Cr$_3$MnO$_{16}$P$_4$ (Pm) / r²SCAN+U / convex hull distance ΔE$_{hull}$ 28 meV atom⁻¹ / mass per unit volume 3.76 g/cm3
AuMnO$_3$ (P2$_1$/m) / r²SCAN+U / convex hull distance ΔE$_{hull}$ 72 meV atom⁻¹ / mass per unit volume 7.65 g/cm3 / formation energy E$_f$ calculated with spin–orbit coupling (SOC) -1.127 eV atom⁻¹
ordered Cs$_{0.4}$Rb$_{0.6}$F (C2/m) / r2SCAN / convex hull distance ΔE$_{hull}$ 34 meV atom⁻¹ / cohesive energy (E$_{coh}$) 3.63 eV atom⁻¹ / mass per unit volume 4.16 g/cm3
KAg2Be2F7 (R32) / r2SCAN / convex hull distance ΔE$_{hull}$ 56 meV atom⁻¹ / cohesive energy (E$_{coh}$) 4.32 eV atom⁻¹ / mass per unit volume 3.99 g/cm3
Cl$_8$In$_2$RbTa (P2/m) / r²SCAN+rVV10 / convex hull distance ΔE$_{hull}$ 88 meV atom⁻¹ / cohesive energy (E$_{coh}$) 3.60 eV atom⁻¹ / mass per unit volume 3.54 g/cm3 / formation energy E$_f$ calculated with spin–orbit coupling (SOC) -1.521 eV atom⁻¹
InScSe$_2$ (R3m) / r²SCAN+rVV10 / convex hull distance ΔE$_{hull}$ 46 meV atom⁻¹ / cohesive energy (E$_{coh}$) 4.42 eV atom⁻¹ / mass per unit volume 5.26 g/cm3
AuCl$_6$Sb (P$\bar{1}$) / r²SCAN+rVV10 / convex hull distance ΔE$_{hull}$ 40 meV atom⁻¹ / cohesive energy (E$_{coh}$) 2.55 eV atom⁻¹ / mass per unit volume 4.11 g/cm3 / formation energy E$_f$ calculated with spin–orbit coupling (SOC) -0.725 eV atom⁻¹
cerium gallate (Pnma) / r²SCAN+U / convex hull distance ΔE$_{hull}$ 0.0 meV atom⁻¹ / mass per unit volume 7.31 g/cm3 [experimental value: CeGaO3 (perovskite): density = 7.333 g/cm³ (from unit-cell volume)]
AgCl$_6$MoTl$_2$ (R$\bar{3}$m) / r²SCAN+U+rVV10 / convex hull distance ΔE$_{hull}$ 10 meV atom⁻¹ / mass per unit volume 5.13 g/cm3 / formation energy E$_f$ calculated with spin–orbit coupling (SOC) -1.079 eV atom⁻¹
CsKSe$_3$Si (C2/m) / r²SCAN+rVV10 / convex hull distance ΔE$_{hull}$ 1 meV atom⁻¹ / cohesive energy (E$_{coh}$) 3.60 eV atom⁻¹ / mass per unit volume 3.66 g/cm3
HgZnSe2 (Pmn21) / r²SCAN+rVV10 / convex hull distance ΔE$_{hull}$ 24 meV atom⁻¹ / cohesive energy (E$_{coh}$) 2.47 eV atom⁻¹ / mass per unit volume 6.92 g/cm3 / formation energy E$_f$ calculated with spin–orbit coupling (SOC) -0.523 eV atom⁻¹
C$_{12}$H$_{12}$HgI$_2$N$_2$ (P$\bar{1}$) / r²SCAN+rVV10 / convex hull distance ΔE$_{hull}$ 178 meV atom⁻¹ / cohesive energy (E$_{coh}$) 4.69 eV atom⁻¹ / mass per unit volume 2.97 g/cm3 / formation energy E$_f$ calculated with spin–orbit coupling (SOC) -0.072 eV atom⁻¹
At$_3$FrGe (R3m) / r²SCAN+rVV10 / convex hull distance ΔE$_{hull}$ 0.0 meV atom⁻¹ / mass per unit volume 6.74 g/cm3 / formation energy E$_f$ calculated with spin–orbit coupling (SOC) -0.648 eV atom⁻¹
NiGaTeO6 (P-31c) / r²SCAN+U / convex hull distance ΔE$_{hull}$ 145 meV atom⁻¹ / mass per unit volume 6.09 g/cm3 / formation energy E$_f$ calculated with spin–orbit coupling (SOC) -1.287 eV atom⁻¹
RbInTe2 (I4/mcm) / r²SCAN+rVV10 / convex hull distance ΔE$_{hull}$ 0.0 meV atom⁻¹ / cohesive energy (E$_{coh}$) 3.02 eV atom⁻¹ / mass per unit volume 5.27 g/cm3 / formation energy E$_f$ calculated with spin–orbit coupling (SOC) -0.892 eV atom⁻¹
F$_4$InMn (P$\bar{1}$) / r²SCAN+U / convex hull distance ΔE$_{hull}$ 54 meV atom⁻¹ / mass per unit volume 5.35 g/cm3
CsC2AsH6Se2 (C2/c) / r2SCAN / convex hull distance ΔE$_{hull}$ 70 meV atom⁻¹ / cohesive energy (E$_{coh}$) 3.50 eV atom⁻¹ / mass per unit volume 2.96 g/cm3
CeCoF$_8$Na$_2$ (P2/m) / r²SCAN+U / convex hull distance ΔE$_{hull}$ 80 meV atom⁻¹ / mass per unit volume 4.28 g/cm3
InO$_4$Rb$_2$Rh (P$\bar{3}$m1) / r2SCAN / convex hull distance ΔE$_{hull}$ 8 meV atom⁻¹ / cohesive energy (E$_{coh}$) 4.04 eV atom⁻¹ / mass per unit volume 6.51 g/cm3
Cu$_3$Po$_4$Ta (P$\bar{4}$3m) / r²SCAN+rVV10 / convex hull distance ΔE$_{hull}$ 14 meV atom⁻¹ / cohesive energy (E$_{coh}$) 3.85 eV atom⁻¹ / mass per unit volume 9.14 g/cm3 / formation energy E$_f$ calculated with spin–orbit coupling (SOC) 0.049 eV atom⁻¹
Ac2N2Te (C2/c) / r2SCAN / convex hull distance ΔE$_{hull}$ 42 meV atom⁻¹ / cohesive energy (E$_{coh}$) 5.22 eV atom⁻¹ / mass per unit volume 8.38 g/cm3 / formation energy E$_f$ calculated with spin–orbit coupling (SOC) -1.430 eV atom⁻¹
Li6MgBr2Cl6 (Fm-3m) / r2SCAN / convex hull distance ΔE$_{hull}$ 12 meV atom⁻¹ / cohesive energy (E$_{coh}$) 3.43 eV atom⁻¹ / mass per unit volume 2.52 g/cm3
B$_2$Mg$_5$O$_{10}$Ti (Pmc2$_1$) / r2SCAN / convex hull distance ΔE$_{hull}$ 57 meV atom⁻¹ / cohesive energy (E$_{coh}$) 5.94 eV atom⁻¹ / mass per unit volume 3.38 g/cm3
BaF$_5$In (C2/c) / r2SCAN / convex hull distance ΔE$_{hull}$ 69 meV atom⁻¹ / cohesive energy (E$_{coh}$) 4.65 eV atom⁻¹ / mass per unit volume 4.15 g/cm3
K2CdSn (Cmcm) / r2SCAN / convex hull distance ΔE$_{hull}$ 0.0 meV atom⁻¹ / cohesive energy (E$_{coh}$) 1.80 eV atom⁻¹ / mass per unit volume 3.39 g/cm3 / formation energy E$_f$ calculated with spin–orbit coupling (SOC) -0.295 eV atom⁻¹
Li4PbTiO6 (C2) / r2SCAN / convex hull distance ΔE$_{hull}$ 49 meV atom⁻¹ / cohesive energy (E$_{coh}$) 4.75 eV atom⁻¹ / mass per unit volume 5.29 g/cm3 / formation energy E$_f$ calculated with spin–orbit coupling (SOC) -2.158 eV atom⁻¹
K$_8$P$_4$Ti (Fd$\bar{3}$m) / r²SCAN+rVV10 / convex hull distance ΔE$_{hull}$ 0.0 meV atom⁻¹ / cohesive energy (E$_{coh}$) 2.61 eV atom⁻¹ / mass per unit volume 1.95 g/cm3
BaCoO$_8$S$_2$ (P$\bar{1}$) / r²SCAN+U / convex hull distance ΔE$_{hull}$ 19 meV atom⁻¹ / mass per unit volume 3.85 g/cm3
Ag$_2$Ba$_2$S$_2$Se (C2/m) / r²SCAN+rVV10 / convex hull distance ΔE$_{hull}$ 53 meV atom⁻¹ / cohesive energy (E$_{coh}$) 4.21 eV atom⁻¹ / mass per unit volume 5.37 g/cm3
BaPbSe$_4$Sn$_2$ (P2/m) / r²SCAN+rVV10 / convex hull distance ΔE$_{hull}$ 80 meV atom⁻¹ / cohesive energy (E$_{coh}$) 3.83 eV atom⁻¹ / mass per unit volume 6.26 g/cm3 / formation energy E$_f$ calculated with spin–orbit coupling (SOC) -0.911 eV atom⁻¹
Cs$_3$F$_6$Tl (I4/mmm) / r2SCAN / convex hull distance ΔE$_{hull}$ 66 meV atom⁻¹ / cohesive energy (E$_{coh}$) 3.52 eV atom⁻¹ / mass per unit volume 4.87 g/cm3 / formation energy E$_f$ calculated with spin–orbit coupling (SOC) -2.571 eV atom⁻¹
KPuF4 (P4/mmm) / r2SCAN / convex hull distance ΔE$_{hull}$ 10 meV atom⁻¹ / cohesive energy (E$_{coh}$) 5.06 eV atom⁻¹ / mass per unit volume 6.02 g/cm3 / formation energy E$_f$ calculated with spin–orbit coupling (SOC) -3.758 eV atom⁻¹